TiAgZnGa (No. 47); PBEsol+DMFT; linear specific heat coefficient γ: 6.352 mJ/(mol K²)
Y2Ni3Ge (No. 166); r²SCAN; distance to the convex hull: 102 meV atom⁻¹; atomization energy per atom: 4.85 eV atom⁻¹; total DOS at the Fermi energy: 0.55 per eV per atom; band-structure Sommerfeld coefficient γ_band: 7.74 mJ/(mol K²); mass density: 7.42 g/cm3
La7Ni3 (P63mc); r²SCAN; superconducting pairing gap: 0.97 meV; superconducting gap spread: 15 %; London length λL: 160 nm; coherence length: 19 nm; Sommerfeld constant γ including the electron-phonon factor (1 + λ): 46 mJ/(K² mol of formula units); electronic density of states N(EF) for both spin directions: 0.90 per eV per atom [observed: Sommerfeld coefficient = 44 mJ/(mol K²) (hexagonal, single crystal)]
Ti3MnRu4 (No. 123); r²SCAN; distance to the convex hull: 10 meV atom⁻¹; atomization energy per atom: 5.96 eV atom⁻¹; total DOS at the Fermi energy: 0.45 per eV per atom; band-structure Sommerfeld coefficient γ_band: 8.56 mJ/(mol K²); mass density: 8.77 g/cm3
Pd9Au2Bi (No. 123); r²SCAN; distance to the convex hull: 14 meV atom⁻¹; atomization energy per atom: 3.96 eV atom⁻¹; total DOS at the Fermi energy: 0.75 per eV per atom; band-structure Sommerfeld coefficient γ_band: 21.2 mJ/(mol K²); mass density: 13.45 g/cm3; ΔHf (incl. SOC): -0.113 eV atom⁻¹
Ti2Cu3 (No. 139); PBEsol+DMFT; linear specific heat coefficient γ: 18.810 mJ/(mol K²)
GeO2 (No. 33); r²SCAN; minimum optical phonon frequency ω_min at the Γ point (imaginary modes negative): 83.50 cm^-1; directionally averaged linear coefficient of thermal expansion (CTE) at 300 K: 7.136 10⁻⁶/K; macroscopic Grüneisen parameter at 300 K: 0.233; heat capacity at constant pressure (300 K): 52.50 J/(mol K); standard entropy at 298.15 K: 58.83 J/(mol K) [observed: GeO2 (amorphous): linear thermal expansion coefficient = 6 10⁻⁶/K, Grüneisen parameter = 0.2 (293 K); GeO2 (phase not stated): heat capacity = 52.1 J/(mol K) (298 K); GeO2 (tetragonal, P42/mnm): standard entropy = 9.5 cal/(mol K) (298 K)]
CsSnF3 (No. 62); r²SCAN; Cv(50 K): 52.0 J/(mol K); Cv(100 K): 82.5 J/(mol K); Cv(200 K): 106.5 J/(mol K); Cv(298 K): 115.0 J/(mol K); Cv(600 K): 122.0 J/(mol K); Cv(1000 K): 123.5 J/(mol K)